Computed values

PBEsol run on AlYO3 (space group R-3c), +1.2% equibiaxial strain in (0001) finished: min. optical phonon freq. at Γ (imag. as negative) = 46.01 cm^-1
PBEsol run on Be3Cd5Se4Te4 (space group R3m) finished: V/N = 26.6 Å³ per atom